Calculated properties

B2 cobalt aluminide / PBEsol+DMFT / maximum long-time d-shell magnetic moment in the paramagnetic phase: 0.143 Bohr magnetons / maximum short-time (τ = 0) d-shell moment: 1.314 Bohr magnetons
rhombohedral TaV$_{3}$Te$_{8}$ in R-3m, isolated sheet, thickness 1 layer / PBEsol+DMFT / maximum long-time d-shell magnetic moment in the paramagnetic phase: 1.392 Bohr magnetons / maximum short-time (τ = 0) d-shell moment: 2.267 Bohr magnetons / quasiparticle mass renormalisation: 2.467
orthorhombic CrIr$_{5}$ in Cmmm / PBEsol+DMFT / maximum long-time d-shell magnetic moment in the paramagnetic phase: 0.837 Bohr magnetons / maximum short-time (τ = 0) d-shell moment: 2.203 Bohr magnetons / quasiparticle mass renormalisation: 1.339
orthorhombic Fe$_{2}$CoNiGe$_{8}$ in Immm / PBEsol+DMFT / maximum long-time d-shell magnetic moment in the paramagnetic phase: 0.471 Bohr magnetons / maximum short-time (τ = 0) d-shell moment: 1.687 Bohr magnetons / quasiparticle mass renormalisation: 1.559
B2 TiRu in Pm-3m / PBEsol+DMFT / maximum long-time d-shell magnetic moment in the paramagnetic phase: 0.047 Bohr magnetons / maximum short-time (τ = 0) d-shell moment: 1.556 Bohr magnetons / quasiparticle mass renormalisation: 1.115
tetragonal CsMnOSe in P4/nmm / PBEsol+DMFT (remark: not the ground state) / maximum long-time d-shell magnetic moment in the paramagnetic phase: 4.557 Bohr magnetons / maximum short-time (τ = 0) d-shell moment: 4.615 Bohr magnetons
monoclinic Ni$_{5}$Ge in C2/m, (100) in-plane biaxial strain of +2% / PBEsol+DMFT / maximum long-time d-shell magnetic moment in the paramagnetic phase: 0.223 Bohr magnetons / maximum short-time (τ = 0) d-shell moment: 1.025 Bohr magnetons / quasiparticle mass renormalisation: 1.838
hexagonal ZnC in P6$_{3}$/mmc, Ni-on-Zn substitution, with 25% nickel / PBEsol+DMFT / maximum long-time d-shell magnetic moment in the paramagnetic phase: 0.202 Bohr magnetons / maximum short-time (τ = 0) d-shell moment: 0.964 Bohr magnetons
RuCoCuAl in F-43m, (110) surface, 6.1 Å film / PBEsol+DMFT / maximum long-time d-shell magnetic moment in the paramagnetic phase: 1.116 Bohr magnetons / maximum short-time (τ = 0) d-shell moment: 1.653 Bohr magnetons / quasiparticle mass renormalisation: 2.176
orthorhombic CoNi$_{2}$Te$_{2}$ in Ibam / PBEsol+DMFT / maximum long-time d-shell magnetic moment in the paramagnetic phase: 0.148 Bohr magnetons / maximum short-time (τ = 0) d-shell moment: 1.396 Bohr magnetons / quasiparticle mass renormalisation: 1.497
orthorhombic NaNiO$_{2}$ (sodium nickelate) in Pmmn, (100) facet, 8.4 Å thick / PBEsol+DMFT / maximum long-time d-shell magnetic moment in the paramagnetic phase: 1.852 Bohr magnetons / maximum short-time (τ = 0) d-shell moment: 1.896 Bohr magnetons
CoNi2Sn4 in C2/m / PBEsol+DMFT / maximum long-time d-shell magnetic moment in the paramagnetic phase: 0.171 Bohr magnetons / maximum short-time (τ = 0) d-shell moment: 1.347 Bohr magnetons / quasiparticle mass renormalisation: 1.250
tetragonal Co$_{4}$NiAl$_{3}$ in P4mm, applied [001]–[100] shear of +2.25% / PBEsol+DMFT / maximum long-time d-shell magnetic moment in the paramagnetic phase: 1.155 Bohr magnetons / maximum short-time (τ = 0) d-shell moment: 1.710 Bohr magnetons / quasiparticle mass renormalisation: 2.968
cubic MgPtNiIn in F-43m, pressurized to 4 GPa / PBEsol+DMFT / maximum long-time d-shell magnetic moment in the paramagnetic phase: 0.121 Bohr magnetons / maximum short-time (τ = 0) d-shell moment: 0.917 Bohr magnetons / quasiparticle mass renormalisation: 1.272
Cu2Sb-type manganese aluminum germanide in P4/nmm, (001) biaxial strain, ε$_{∥}$ = -2.25%, ε$_{⊥}$ = 0 / PBEsol+DMFT / maximum long-time d-shell magnetic moment in the paramagnetic phase: 1.724 Bohr magnetons / maximum short-time (τ = 0) d-shell moment: 2.429 Bohr magnetons
hexagonal Ta$_{6}$FeP$_{2}$ in P-62m, applied [1-100]–[11-20] shear of +1.12% / PBEsol+DMFT / maximum long-time d-shell magnetic moment in the paramagnetic phase: 0.172 Bohr magnetons / maximum short-time (τ = 0) d-shell moment: 1.732 Bohr magnetons / quasiparticle mass renormalisation: 1.060
cubic Cr$_{3}$As in Pm-3n, neutral vacant As site, 32-atom host supercell / PBEsol+DMFT / maximum long-time d-shell magnetic moment in the paramagnetic phase: 0.236 Bohr magnetons / maximum short-time (τ = 0) d-shell moment: 1.978 Bohr magnetons
trigonal VSn$_{2}$SSe$_{5}$ in P3m1 / PBEsol+DMFT / maximum long-time d-shell magnetic moment in the paramagnetic phase: 1.251 Bohr magnetons / maximum short-time (τ = 0) d-shell moment: 2.079 Bohr magnetons / quasiparticle mass renormalisation: 2.000
tetragonal Mn$_{3}$Ni in I4/mmm, Mg-on-Mn substitution (site 1 of 2), 1/24 substitution / PBEsol+DMFT / maximum long-time d-shell magnetic moment in the paramagnetic phase: 1.556 Bohr magnetons / maximum short-time (τ = 0) d-shell moment: 2.516 Bohr magnetons
tetragonal NbVSe$_{5}$ in P4/nmm / PBEsol+DMFT / maximum long-time d-shell magnetic moment in the paramagnetic phase: 0.172 Bohr magnetons / maximum short-time (τ = 0) d-shell moment: 1.800 Bohr magnetons / quasiparticle mass renormalisation: 1.129
Mn2Ir3Ge in P63/mmc / PBEsol+DMFT (remark: not the ground state) / maximum long-time d-shell magnetic moment in the paramagnetic phase: 4.010 Bohr magnetons / maximum short-time (τ = 0) d-shell moment: 4.103 Bohr magnetons
rhombohedral Pt$_{2}$NiCu$_{5}$ in R3m, (11-20) facet, 3.9 Å thick / PBEsol+DMFT / maximum long-time d-shell magnetic moment in the paramagnetic phase: 0.716 Bohr magnetons / maximum short-time (τ = 0) d-shell moment: 1.028 Bohr magnetons
Co3Pd4Ni in Pmm2 / PBEsol+DMFT / maximum long-time d-shell magnetic moment in the paramagnetic phase: 1.747 Bohr magnetons / maximum short-time (τ = 0) d-shell moment: 1.940 Bohr magnetons
hexagonal MnPtGe in P-6m2, Ag-on-Pt substitution, 1/12 substitution / PBEsol+DMFT / maximum long-time d-shell magnetic moment in the paramagnetic phase: 3.755 Bohr magnetons / maximum short-time (τ = 0) d-shell moment: 3.873 Bohr magnetons